Calculations on AlYCO (R-3m, No. 166) with SevenNet-l3i5 (machine-learned potential) yield a unit-cell volume (hexagonal axes, Z = 6) of 324.6 Å³.